DFT results

[r2SCAN] uranium trialuminide (P63/mmc, #194): calculated density = 6.73 g/cm3, energy above the lowest-energy combination of other phases = 24 meV atom⁻¹, cohesive energy of the solid = 4.32 eV atom⁻¹, electronic density of states at the Fermi level N(EF) = 0.72 per eV per atom; vs measured: UAl3 (Pm-3m): density = 6.7 g/cm³ (293 K)